Meep, on r²SCAN+rVV10 with the gap of HSE06 run on La5O6Te3Y in Imm2, gap: HSE06, wavelength: 201, period: 100, width: 30, height: 150 finished: wire-grid extinction ratio at 201 nm = 43.9 dB, wire-grid transmittance at 201 nm = 29 %